formula, symmetry, theory, largest principal refractive index, average transverse effective charge of bismuth [e]
Bi2Pb3Te6, Cmcm, derived from perturbation theory for the dielectric response (r2SCAN), 5.15, 7.32